- SrAu$_2$In$_2$ in Pnma: r2SCAN meta-GGA free-carrier plasma energy without interband screening 3.87 eV, lowest of the three principal unscreened plasma energies 3.38 eV, lowest plasmon energy 11.05 eV, −ε$_1$/ε$_2$ at 633 nm 0.96, opaque-surface solar absorptance α$_{sol}$ 32 %, daylight transmission at 10 nm thickness 36 %
- Ca$_2$ScAu$_2$ in P4/mbm: r2SCAN meta-GGA daylight transmission at 10 nm thickness 31 %, hyperbolic spectral bandwidth Δ(ħω) 0.00 eV, interband ε$_2$ averaged over 800–2500 nm 40
- FeNiAs in Pm: r2SCAN meta-GGA single-crystal elastic constant C46 -1.8 GPa
- Mg$_5$Se$_4$S in Immm, conduction electrons: r²SCAN + SOC Seebeck coefficient α for a doping density of 1e+18/cm³ at 300 K -443 μV/K, Seebeck coefficient α for a doping density of 1e+19/cm³ at 300 K -249 μV/K, Seebeck coefficient α for a doping density of 1e+20/cm³ at 300 K -89 μV/K, Seebeck coefficient α for a doping density of 1e+21/cm³ at 300 K -24 μV/K
- copper sesquioxide in R$\bar{3}$c: r2SCAN meta-GGA separation of the two highest valence bands in the VBM spin channel 0.00 eV
- Fdd2 TiP2S6(100) on P4/nmm BiOF(001): r²SCAN+rVV10 work of separation (WoS) 0.14 J m-2, minimum distance across the interface d$_{min}$ 2.82 angstrom, interfacial dipole energy -0.06 eV
- Sc$_3$Pd$_2$Cu in P$\bar{3}$m1: r2SCAN meta-GGA Sc 3d projected DOS at the Fermi level (states/eV per Sc atom) 0.75, Pd 4d projected DOS at the Fermi level (states/eV per Pd atom) 0.19, Cu 3d projected DOS at the Fermi level (states/eV per Cu atom) 0.12
- Zn$_4$Se$_3$S in R3m: r2SCAN meta-GGA highest LO frequency of the IR-active modes 329 1/cm
- Ag3IrCl2F6 in No. 12: HSE06 hybrid DFT calculated band gap E$_g$ 0.38 eV
- Pd$_5$Au$_2$ in C2/c: r2SCAN meta-GGA Pd 4d projected DOS at the Fermi level (states/eV per Pd atom) 1.32, Au 5d projected DOS at the Fermi level (states/eV per Au atom) 0.29
- BaAl$_4$O$_7$ in Pmn2$_1$, Al$_\text{i}$ defect, growth conditions most conducive to defect formation: r²SCAN with HSE06 band edges (remark: further charges may be stable) energy of defect formation with the Fermi level at the gap centre -0.16 eV
- YOS in Cmce, T = 600 K: r2SCAN meta-GGA frequency ω at which the normalized cumulative κ$_L$ reaches 50% 98 1/cm, frequency ω at which the normalized cumulative κ$_L$ reaches 90% 394 1/cm
- Ti$_5$Ga$_2$Sb$_2$ in Cmce: r2SCAN meta-GGA worst-axis ρ$_{0λ}$ 36.2 ×10⁻¹⁶ Ω m²
- ZnSeO3 in Pnma, C on O's site, site 8d at 0.19 0.08 0.37, in the growth that favours it most: r²SCAN with HSE06 band edges (remark: further charges may be stable) formation energy (charge +2, Fermi level at VBM) 2.99 eV, formation energy (charge +1, Fermi level at VBM) 5.22 eV, formation energy (charge 0, Fermi level at VBM) 7.35 eV, formation energy (charge -1, Fermi level at VBM) 9.63 eV
- Sr$_2$CaAg$_3$Bi$_4$ in P$\bar{4}$m2: r²SCAN+rVV10 L* value 72, color coordinate a* -3, b* value -2, C* (CIELAB color) 4
- AgNiPS$_4$ in Pna2$_1$: r²SCAN+rVV10 largest atom-resolved magnetic moment 1.33 μB, saturation magnetization 0.00 T, energy of the lowest non-ferromagnetic order relative to the ferromagnetic state -32.7 meV per magnetic atom
- potassium lanthanum sulfide in R$\bar{3}$m, conduction electrons: HSE06 + SOC maximum power factor per unit relaxation time (PF/τ) at 300 K 12 ×10¹⁰ W/(m K² s), maximum power factor per unit relaxation time (PF/τ) at 600 K 33 ×10¹⁰ W/(m K² s), maximum power factor per unit relaxation time (PF/τ) at 900 K 56 ×10¹⁰ W/(m K² s)
- K$_2$ZrW$_3$O$_{12}$ in R$\bar{3}$m: r2SCAN meta-GGA K 3p orbital occupancy per atom 6.0, DOS-weighted average of E − E$_{VBM}$ over occupied K 3p states -11.96 eV, Zr 4d orbital occupancy per atom 1.7, DOS-weighted average of E − E$_{VBM}$ over occupied Zr 4d states -2.73 eV, W 5d orbital occupancy per atom 3.0, DOS-weighted average of E − E$_{VBM}$ over occupied W 5d states -4.09 eV
- La3Ni4Ga4 in I-43m: r2SCAN meta-GGA ΔE$_f$ -0.57 eV/atom
- Ba$_3$Bi$_2$ZnO$_9$ in P$\bar{3}$m1: r2SCAN meta-GGA (remark: has imaginary modes; may be too low, without LO-TO splitting) ω$_{max}$ 629 1/cm
- K4PtAs2 in R-3m: r²SCAN+rVV10 formation energy relative to the convex hull 24 meV per atom, cohesive energy of the solid 2.79 eV/atom, calculated density 3.40 g/cm3, SOC-corrected formation energy -0.502 eV/atom
- MgZnO$_2$ in R3m, +2.4% isotropic strain within the (10$\bar{1}$0) plane: r2SCAN meta-GGA c-axis length 16.10 angstrom, calculated density 4.176 g/cm3, average nearest-neighbor distance 1.983 angstrom, shortest bond length from O to its first coordination sphere 1.970 angstrom, longest O bond length in the first coordination shell 2.002 angstrom, strain component in the direction normal to (10$\bar{1}$0) -2.433 %
- MgPt4PdSb in P4/mmm, neutral Pt vacancy, 28-atom cell: HSE06 hybrid DFT density of electronic states g(E) within roughly 0.4 eV on either side of the Fermi level 0.310 states/eV per atom
- Nb$_4$RhPt$_3$ in P4/mmm: r2SCAN meta-GGA volume 16.0 A^3/atom